DFT results

## orthorhombic As<sub>2</sub>Ba<sub>2</sub>Se<sub>5</sub> (Ima2)
r2SCAN+rVV10 results
average net Bader charge per Ba atom: 1.49 e
average net Bader charge per As atom: 0.50 e
average net Bader charge per Se atom: -0.79 e

## tetragonal AcClTe (P4/nmm)
r2SCAN+rVV10 results
average net Bader charge per Ac atom: 2.05 e
average net Bader charge per Te atom: -1.24 e
average net Bader charge per Cl atom: -0.80 e

## hexagonal GeHf<sub>3</sub>Sb<sub>2</sub>Zr<sub>3</sub> (P-62m)
r2SCAN results
average net Bader charge per Hf atom: 0.90 e
average net Bader charge per Zr atom: 1.05 e
average net Bader charge per Ge atom: -2.12 e
average net Bader charge per Sb atom: -1.86 e

## triclinic C<sub>12</sub>H<sub>12</sub>Br<sub>2</sub>CdN<sub>2</sub>O<sub>2</sub> (P-1)
r2SCAN+rVV10 results
average net Bader charge per N atom: -1.24 e
average net Bader charge per H atom: 0.07 e
average net Bader charge per Cd atom: 1.16 e
average net Bader charge per C atom: 0.33 e
average net Bader charge per O atom: -1.12 e
average net Bader charge per Br atom: -0.60 e

## orthorhombic strontium copper titanium selenide SrCuTiSe<sub>3</sub> (Cmcm)
r2SCAN results
average net Bader charge per Sr atom: 1.52 e
average net Bader charge per Cu atom: 0.34 e
average net Bader charge per Ti atom: 1.60 e
average net Bader charge per Se atom: -1.15 e

## tetragonal C<sub>16</sub>H<sub>20</sub>Fe<sub>4</sub>MoN<sub>4</sub>O<sub>20</sub> (I-42m)
r2SCAN+rVV10 results
average net Bader charge per N atom: -1.16 e
average net Bader charge per H atom: 0.17 e
average net Bader charge per Fe atom: 1.75 e
average net Bader charge per Mo atom: 2.69 e
average net Bader charge per C atom: 1.00 e
average net Bader charge per O atom: -1.23 e

## monoclinic C<sub>7</sub>H<sub>3</sub>KN<sub>2</sub>O<sub>6</sub> (C2/c)
r2SCAN+rVV10 results
average net Bader charge per K atom: 0.89 e
average net Bader charge per C atom: 0.34 e
average net Bader charge per O atom: -0.75 e
average net Bader charge per N atom: 0.38 e
average net Bader charge per H atom: 0.17 e

## HfTiAuN (Cmcm)
r2SCAN results
average net Bader charge per Hf atom: 1.81 e
average net Bader charge per Ti atom: 1.47 e
average net Bader charge per Au atom: -1.31 e
average net Bader charge per N atom: -1.98 e

## triclinic C<sub>16</sub>H<sub>12</sub>N<sub>2</sub>S<sub>3</sub> (P-1)
r2SCAN+rVV10 results
average net Bader charge per C atom: 0.07 e
average net Bader charge per H atom: 0.08 e
average net Bader charge per N atom: -1.28 e
average net Bader charge per S atom: 0.16 e

## orthorhombic platinum fluoride PtF<sub>6</sub> (Pnma)
r2SCAN+rVV10 results
average net Bader charge per Pt atom: 2.52 e
average net Bader charge per F atom: -0.42 e

## hexagonal lanthanum iron oxide LaFe<sub>12</sub>O<sub>19</sub> (P6<sub>3</sub>/mmc)
r2SCAN+U results
average net Bader charge per La atom: 2.23 e
average net Bader charge per Fe atom: 1.85 e
average net Bader charge per O atom: -1.29 e

## Bi3Ni18AsS16 (I4/mmm)
r2SCAN results
average net Bader charge per Bi atom: 0.84 e
average net Bader charge per Ni atom: 0.45 e
average net Bader charge per As atom: -0.20 e
average net Bader charge per S atom: -0.65 e

## triclinic lutetium vanadium oxide LuV<sub>2</sub>O<sub>6</sub> (P-1)
r2SCAN+U results
average net Bader charge per Lu atom: 2.27 e
average net Bader charge per V atom: 2.28 e
average net Bader charge per O atom: -1.14 e

## monoclinic intermetallic La<sub>2</sub>Pd<sub>2</sub>Ag<sub>3</sub> (C2/m)
r2SCAN results
average net Bader charge per La atom: 1.48 e
average net Bader charge per Pd atom: -0.95 e
average net Bader charge per Ag atom: -0.36 e

## orthorhombic lithium neptunium titanium sulfide LiNpTiS<sub>4</sub> (Imma)
r2SCAN results
average net Bader charge per Li atom: 0.90 e
average net Bader charge per Np atom: 1.95 e
average net Bader charge per Ti atom: 1.84 e
average net Bader charge per S atom: -1.17 e

## triclinic C<sub>17</sub>H<sub>15</sub>N<sub>3</sub>S<sub>2</sub> (P-1)
r2SCAN+rVV10 results
average net Bader charge per C atom: 0.13 e
average net Bader charge per H atom: 0.10 e
average net Bader charge per N atom: -1.31 e
average net Bader charge per S atom: 0.11 e

## trigonal silver zinc iridium fluoride AgZnIrF<sub>6</sub> (P-31c)
r2SCAN results
average net Bader charge per Ag atom: 0.85 e
average net Bader charge per Zn atom: 1.51 e
average net Bader charge per Ir atom: 1.71 e
average net Bader charge per F atom: -0.68 e

## YPd2Zn2 (P21/m)
r2SCAN results
average net Bader charge per Y atom: 1.77 e
average net Bader charge per Pd atom: -0.96 e
average net Bader charge per Zn atom: 0.08 e

## monoclinic cesium neodymium terbium telluride Cs<sub>3</sub>Nd<sub>2</sub>TbTe<sub>6</sub> (C2/m)
r2SCAN+rVV10 results
average net Bader charge per Cs atom: 0.76 e
average net Bader charge per Nd atom: 1.79 e
average net Bader charge per Tb atom: 1.80 e
average net Bader charge per Te atom: -1.27 e

## MgCo3Ru3P4 (P-6m2)
r2SCAN results
average net Bader charge per Mg atom: 1.65 e
average net Bader charge per Co atom: 0.30 e
average net Bader charge per Ru atom: -0.28 e
average net Bader charge per P atom: -0.43 e

## tetragonal intermetallic NiRh<sub>4</sub>Pd (P4/mmm)
r2SCAN results
average net Bader charge per Ni atom: 0.19 e
average net Bader charge per Rh atom: -0.03 e
average net Bader charge per Pd atom: -0.08 e

## NaAlSi3O8 (P-1)
r2SCAN results
average net Bader charge per Na atom: 0.91 e
average net Bader charge per Al atom: 2.58 e
average net Bader charge per Si atom: 3.35 e
average net Bader charge per O atom: -1.69 e

## monoclinic intermetallic Ca<sub>4</sub>Al<sub>2</sub>Sn<sub>5</sub> (P2/m)
r2SCAN results
average net Bader charge per Ca atom: 1.39 e
average net Bader charge per Sn atom: -1.18 e

## orthorhombic tin vanadium tungsten oxide SnV<sub>2</sub>WO<sub>8</sub> (Cmmm)
r2SCAN+U results
average net Bader charge per Sn atom: 2.58 e
average net Bader charge per V atom: 2.03 e
average net Bader charge per W atom: 3.24 e
average net Bader charge per O atom: -1.23 e